{"compound": "MgO₂H₂(0001) with a Zn₂SnO₄(101) [spinel (111)] overlayer", "method": "r²SCAN+rVV10 with HSE06 band edges", "valence offset (film less substrate) [eV]": 1.27, "conduction offset (film less substrate) [eV]": -2.46}
{"compound": "MgO(100) with an AgInO₂(011̄2) overlayer", "method": "r²SCAN+rVV10 with HSE06 band edges", "valence offset (film less substrate) [eV]": 0.90, "conduction offset (film less substrate) [eV]": -4.18}